First-principles data

P4 S3 [No. 62]
functional: r2SCAN+D4
magnetic moment: 0.00 μB per formula unit

O12 W1 Y6 [No. 148]
functional: r2SCAN
magnetic moment: 0.00 μB per formula unit

GaCl [C2/m]
functional: r2SCAN+rVV10
magnetic moment: 0.00 μB per formula unit

B2 Ni5 Y1 [No. 71]
functional: r2SCAN
magnetic moment: 0.00 μB per formula unit

Hf2 Mo2 O12 Si1 [No. 60]
functional: r2SCAN
magnetic moment: 0.00 μB per formula unit

Mn2 S1 Te1 [No. 122]
functional: r2SCAN
remark: not the ground state
magnetic moment: 10.0 μB per formula unit

Au4 Hf1 [No. 15]
functional: r2SCAN
magnetic moment: 0.00 μB per formula unit

Sc7 Si3 [No. 186]
functional: r2SCAN
magnetic moment: 0.83 μB per formula unit

Cu1 F6 Zr1 [No. 13]
functional: PBEsol
remark: another spin order may be lower
magnetic moment: 1.00 μB per formula unit

Co1 Cr3 [No. 223]
functional: optB88-vdW
magnetic moment: 1.33 μB per formula unit

Eu1 K2 Se5 Si1 [No. 14]
functional: B3LYP
magnetic moment: 7.00 μB per formula unit

Ba1 F6 V2 [No. 162]
functional: r2SCAN
remark: not the ground state
magnetic moment: 6.00 μB per formula unit

LiOs2Be7Si2 [R3m]
functional: r2SCAN
magnetic moment: 0.00 μB per formula unit

Ba3Au2O6 [Pmmm]
functional: r2SCAN
magnetic moment: 0.00 μB per formula unit

Cr2AgS4 [C2/m]
functional: PBEsol
magnetic moment: 5.00 μB per formula unit

Co2 In1 Pd1 Se4 [No. 111]
functional: r2SCAN
magnetic moment: 0.00 μB per formula unit